Simulation summary

Q: What does self-consistent phonons (a learned potential corrected by r2SCAN, on DFT's structure as the potential relaxed it when warm) give for BaAlSiH (space group P3m1) (temperature: 300)?
A: The SCPH vibrational entropy S_vib at 300 K (r2SCAN-corrected potential) is 96.0 J/(mol K) and the lowest temperature of dynamical stability from SCPH with an r2SCAN-corrected MLIP is 0.0 K.